C₁₀H₈N₂Se₂ in #14 by rVV10 => average distance from the Se site to its 2 nearest neighbors 1.922 Å